Calculated properties

Mg19Ca20Ba20Si3P38 (Cm) by LAK → cell volume (200 atoms) 5372 Å³
BSeS (P-1) by r2SCAN+D3(BJ) → unit cell volume (6 atoms) 136.5 Å³
intermetallic ZrPtPd2 (Cmcm) by MACE-MPA-0 (machine-learned potential) → unit cell volume (Z = 4) 264.9 Å³
Cd4Mg3SeTe6 (R3m) by PET-MAD-S 1.6 (machine-learned potential) → cell volume (hexagonal axes, Z = 3) 1412 Å³
intermetallic Ca4Zn (I4/mmm) by AM05 → volume of the conventional unit cell 325.4 Å³, number of formula units Z 2
Y2BiO2 (I4/mmm) by r2SCAN+rVV10 → unit-cell volume (10 atoms) 199.3 Å³
GdMn3V4O12 (R-3) by r2SCAN+U → conventional cell volume (hexagonal axes) 619.2 Å³, number of formula units Z 3
Sn3TiS7Se (Cm) by r2SCAN+D3(BJ) → unit cell volume 544.7 Å³, number of formula units Z 2, volume per atom 22.70 Å³
cesium rubidium potassium phosphide Cs2RbK6P3 (P-3m1) by LAK → unit cell volume (12 atoms) 389.5 Å³, volume per atom 32.46 Å³
scandium gallium aluminum nitride ScGaAlN3 (Imm2) by LDA → cell volume V (Z = 2) 113.9 Å³
lanthanum nickel platinum silicide La4NiPt3Si4 (C2) by PBEsol → unit cell volume 506.9 Å³, number of formula units Z 2
Ba2Cd2Au4ZnHg (C222) by HISS → volume of the unit cell 512.3 Å³, number of atoms in the cell 20
intermetallic Sc2Zr4In3 (C2/m) by r2SCAN → conventional cell volume (Z = 2) 409.1 Å³
rocksalt tin monophosphide by PBE → unit cell volume 174.8 Å³, number of atoms in the cell 8
silver zinc indium telluride AgZn2InTe4 (I-42m) by r2SCAN+rVV10 → unit cell volume (16 atoms) 490.7 Å³, volume per atom 30.67 Å³
LiSrCaMg2ScN4 (P21/m) by r2SCAN → volume of the conventional unit cell 552.8 Å³, number of formula units Z 4